ordered Hf1.5Zr0.5N (space group #12); DFT (r2SCAN); rigidity modulus 99.3 GPa; Young's modulus E 251 GPa; Poisson's ratio 0.27; density 11.5 g cm⁻³; hydrostatic bulk modulus 179 GPa; universal anisotropy index A^U 1.3
Cd2PbS3 (space group #44); DFT (r2SCAN); lowest zone-center optical phonon frequency (negative if imaginary) 26.89 cm^-1; average electronic part of the relative permittivity 5.830; mean long-wavelength refractive index 2.414
NbZr5B3C2 (space group #12); DFT (r2SCAN); heat of formation -0.71 eV/atom
Pm-3m NbIr3(110) on F-43m NdPdBi(110); r2SCAN+rVV10 (remark: this method failed a lab check: work of separation); work of interfacial separation 3.30 J/m2